Calculated properties

According to r2SCAN+rVV10, β-SrCN2 in R-3m has a net moment of 0.00 μB/formula unit.
At the r2SCAN+rVV10 level, Cu2ZnI4 in I-4 shows a net magnetisation per formula unit of 0.00 μ_B.
At the HISS level, CeRh2Ge2 in I4/mmm (remark: doubtful; other calculations of this phase find no net moment) shows a total magnetic moment of 0.92 μB/formula unit.
At the DFT-r2SCAN level, Cu3Cr4Se8 in Imm2 shows a magnetic moment of 11.17 μB per formula unit.